Calculated properties

- barium bismuth oxide (Ba5Bi3O) (I4/mcm), (100) face, top layer 2 Ba, then Bi, from the bulk band edges: r2SCAN+rVV10 surface ionization energy 2.05 eV
- Mg2InPN4 (230) surface (Pmn2_1), top layer MgIn (out of Mg4In2P2N4), then N, N, Mg3InP2N4 (out of Mg4In2P2N4) and N, from the bulk band edges: HSE06 surface ionization energy 4.98 eV